Simulation summary

Ag2MoTe4O12 (space group C2/c); r²SCAN; formation energy -1.16 eV/atom